C$_2$NS$_5$Cl (P1) / r2SCAN+D4 / unit cell volume (Z = 1) 176.7 Å³
NbHfGa6 (C2/m) / PET-MAD-S 1.6 (machine-learned potential) / unit cell volume 259.3 Å³ / number of atoms in the cell 16 / volume per atom 16.21 Å³
CuSF (P-1) / r2SCAN / unit cell volume 84.72 Å³ / number of formula units Z 2
Ba$_2$Ca$_2$SbBiS (I4mm) / PBEsol / unit cell volume (Z = 2) 485.3 Å³ / volume per atom 34.66 Å³
Fe3Al2 (R-3m) / r2SCAN / unit cell volume (hexagonal axes) 406.5 Å³ / number of formula units Z 6 / volume per atom 13.55 Å³
LaInO (P4/nmm) / SevenNet-0 (machine-learned potential) / unit cell volume (6 atoms) 144.0 Å³
AlV$_2$S$_4$ (I$\bar{4}$m2) / r2SCAN / unit cell volume (28 atoms) 507.9 Å³
Ru$_2$VGe (Fm$\bar{3}$m) / rev-vdW-DF2 / unit cell volume (Z = 4) 215.4 Å³ / volume per atom 13.46 Å³